DFT results

Crystal; Symmetry; System; Functional; Remark; Calculated band gap [eV]
In2Ga3P4Sb; Cm; +1.2% uniaxial strain along [010]; LDA; -; 0.57
orthorhombic SrCaCd₂O₄; Cmmm; -; HSE06; -; 1.54
monoclinic C₉H₈O₂S; P2₁; -; HSE06; -; 4.28
Ti4Al3; P6/mmm; +2% uniaxial strain along [11-20]; HSE06; -; 0.00
tetragonal ZrNb₂Mo; P4/mmm; -; r2SCAN; -; 0.00
monoclinic PbTi₃O₇; P2₁/m; -1.5% uniaxial strain along [010]; B1WC; -; 3.21
CsSr2Br5; Immm; -; HSE06; -; 5.15
orthorhombic K₂Pt₃US₆; Fmmm; -; r2SCAN; -; 0.38
triclinic LiCuGeSe₃; P1; -; HSE06; -; 1.35
W5O12F6; P1; -; HSE06; -; 3.97
triclinic Sr₂B₅O₉(OH)·H₂O; P1; -; HSE06; -; 6.95
monoclinic ZnHgO₂; C2/c; -; HSE06; -; 2.48
orthorhombic NaCd₂InSe₂S₂; Fmm2; -; rMS-RPBEl; -; 1.55
Se8Te3O; C2; -; r2SCAN+rVV10; doubtful: it relaxed to a cell whose proportions differ from the given one's by over 8%; 0.81
Ca(BF4)2; C2/m; -; HSE06; -; 10.93
Sn6SiO8; P63mc; -; HSE06; -; 2.54